Computed values

formula & symmetry & method & result \\
\hline
Bi$_2$TeSe$_6$ & C2/m & r2SCAN+D4 & unit-cell volume (Z = 2) 499.0 Å³ \\
ZnIn$_2$SnSb$_4$ & Pmm2 & SOGGA & unit cell volume 260.2 Å³; number of formula units Z 1; volume per atom 32.52 Å³ \\
Cs$_2$S$_3$ & Cmc2$_1$ & r2SCAN+rVV10 & unit-cell volume (Z = 4) 667.2 Å³ \\
YCu6Ga4 & P-6m2 & r2SCAN & unit-cell volume 160.9 Å³; number of atoms in the cell 11 \\
MgNiPdIn & F-43m & r2SCAN & volume of the unit cell 248.8 Å³; number of formula units Z 4; volume per atom 15.55 Å³ \\
body-centered cubic Ta & - & AM05 & cell volume 35.17 Å³; number of atoms in the cell 2; volume per atom 17.59 Å³ \\
SrCo$_3$O$_6$ & C2/m & r2SCAN+U & unit-cell volume 238.2 Å³; number of formula units Z 2; volume per atom 11.91 Å³ \\
Nd$_3$Cu$_4$Ge$_4$ & Immm & PBEsol & unit cell volume (Z = 2) 400.4 Å³ \\
chalcopyrite AgAlSe$_2$ & - & r2SCAN & volume of the unit cell (16 atoms) 393.1 Å³ \\
ScCrH$_4$ & P4/mmm & r2SCAN & conventional cell volume 46.74 Å³; number of formula units Z 1 \\
LiCrF$_4$ & P2/m & MACE-MPA-0+D3(BJ) (machine-learned potential) & conventional cell volume 67.70 Å³; number of formula units Z 1 \\
Sc2CoSiGe & C2/m & HSE06 & unit cell volume (20 atoms) 325.0 Å³ \\
KCdIrCl$_6$ & C2 & r2SCAN & conventional cell volume (Z = 2) 503.0 Å³ \\
AgZn$_4$ & C2/m & r2SCAN & volume of the conventional unit cell (Z = 2) 147.5 Å³ \\
YbAu$_3$Ga$_7$ & R-3c & r2SCAN & unit cell volume (hexagonal axes, 66 atoms) 1206 Å³ \\
Ga$_{15}$AlTe$_8$Se$_{32}$ & I-4 & HSEsol & unit cell volume 2881 Å³; number of formula units Z 2 \\
ZrSBr & Pmmn & r2SCAN & unit cell volume 153.4 Å³; number of atoms in the cell 6; volume per atom 25.56 Å³ \\
AlSb & P4$_2$/mnm & MACE-MPA-0 (machine-learned potential) & conventional cell volume 253.0 Å³; number of atoms in the cell 8; volume per atom 31.63 Å³ \\
CdMgSeTe & R3m & LDA & conventional cell volume (hexagonal axes, 12 atoms) 349.9 Å³ \\
Cs$_4$Sn$_3$Br$_{12}$ & P4/m & r2SCAN+rVV10 & conventional cell volume (Z = 1) 691.2 Å³; volume per atom 36.38 Å³ \\
half-Heusler ZrIrSb & - & r2SCAN & cell volume (Z = 4) 253.7 Å³; volume per atom 21.14 Å³ \\
GeSi5 & I-4m2 & PBEsol & unit cell volume (12 atoms) 245.0 Å³ \\
HgZn$_3$Se$_3$Te & R3m & PBEsol & unit cell volume (hexagonal axes) 607.3 Å³; number of formula units Z 3 \\
Mg2La2Pd & I4/mmm & PBEsol & unit cell volume (Z = 2) 262.1 Å³ \\